Computed values

formula & space group & method & result \\
\hline
Cl5InTl4 & I4 & r²SCAN+rVV10 & electron density-of-states effective mass 1.2 mₑ; effective DOS Nc (T = 300 K) 3.4e+19 per cm³; gap to the next-higher conduction band 0.59 eV; mh* 1.5 mₑ; mdh* 4.4 mₑ; effective DOS Nv (T = 300 K) 2.3e+20 per cm³ \\
CsRb2CaCl5 & Immm & r²SCAN+rVV10 & electron density-of-states effective mass 0.48 mₑ; effective DOS Nc (T = 300 K) 8.3e+18 per cm³; gap to the next-higher conduction band 0.94 eV; mh* 2.7 mₑ; mdh* 9.7 mₑ; effective DOS Nv (T = 300 K) 7.6e+20 per cm³ \\
Sc2O3 & Pna21 & DFT (r2SCAN) & electron density-of-states effective mass 13 mₑ; effective DOS Nc (T = 300 K) 1.2e+21 per cm³; gap to the next-higher conduction band 0.00 eV; mh* 4.9 mₑ; mdh* 3.8 mₑ; effective DOS Nv (T = 300 K) 1.9e+20 per cm³ \\
Ag2Br2SeZn & Cmc2_1 & r²SCAN+rVV10 & electron density-of-states effective mass 0.21 mₑ; effective DOS Nc (T = 300 K) 2.4e+18 per cm³; gap to the next-higher conduction band 1.90 eV; mh* 1.3 mₑ; mdh* 1.6 mₑ; effective DOS Nv (T = 300 K) 5.1e+19 per cm³ \\
AlBr3NS & P2_1/c & r²SCAN+rVV10 & electron density-of-states effective mass 14 mₑ; effective DOS Nc (T = 300 K) 1.3e+21 per cm³; gap to the next-higher conduction band 0.00 eV; mh* 2.7 mₑ; mdh* 2.6 mₑ; effective DOS Nv (T = 300 K) 1e+20 per cm³ \\
CaReF6 & R-3 & DFT (r2SCAN) & electron density-of-states effective mass 46 mₑ; effective DOS Nc (T = 300 K) 7.9e+21 per cm³; CB1–CB2 separation within the CBM spin channel 0.00 eV; mdh* 36 mₑ; effective DOS Nv (T = 300 K) 5.4e+21 per cm³; spacing between the uppermost valence band and the next one of like spin 0.00 eV \\
C11H12Br2N2Pd & P-1 & r²SCAN+rVV10 & electron density-of-states effective mass 6.1 mₑ; effective DOS Nc (T = 300 K) 3.8e+20 per cm³; gap to the next-higher conduction band 0.22 eV; mh* 19 mₑ; mdh* 14 mₑ; effective DOS Nv (T = 300 K) 1.3e+21 per cm³ \\
La2PdSe3 & Pnma & r²SCAN+rVV10 & electron density-of-states effective mass 1.7 mₑ; effective DOS Nc (T = 300 K) 5.4e+19 per cm³; gap to the next-higher conduction band 0.00 eV; mh* 1.5 mₑ; mdh* 3.4 mₑ; effective DOS Nv (T = 300 K) 1.6e+20 per cm³ \\
IrNaO8S2 & C2/m & DFT (r2SCAN) & electron density-of-states effective mass 9.4 mₑ; effective DOS Nc (T = 300 K) 7.2e+20 per cm³; gap to the next-higher conduction band 0.51 eV; mh* 3.6 mₑ; mdh* 12 mₑ; effective DOS Nv (T = 300 K) 1.1e+21 per cm³ \\
Ag2HfO6Te & Fm-3m & DFT (r2SCAN) & electron density-of-states effective mass 0.32 mₑ; effective DOS Nc (T = 300 K) 4.6e+18 per cm³; gap to the next-higher conduction band 1.82 eV; mh* 3.4 mₑ; mdh* 6.9 mₑ; effective DOS Nv (T = 300 K) 4.6e+20 per cm³ \\
Cl6KNpV & P-31c & r²SCAN+U+rVV10 & electron density-of-states effective mass 20 mₑ; effective DOS Nc (T = 300 K) 2.3e+21 per cm³; CB1–CB2 separation within the CBM spin channel 0.00 eV; mdh* 21 mₑ; effective DOS Nv (T = 300 K) 2.3e+21 per cm³; spacing between the uppermost valence band and the next one of like spin 0.00 eV \\
F12Ni3PdRb2 & R-3m & r²SCAN+U & electron density-of-states effective mass 13 mₑ; effective DOS Nc (T = 300 K) 1.2e+21 per cm³; CB1–CB2 separation within the CBM spin channel 0.00 eV; energy separation to the opposite-spin conduction band minimum 0.02 eV; mh* 2.9 mₑ; mdh* 3.0 mₑ \\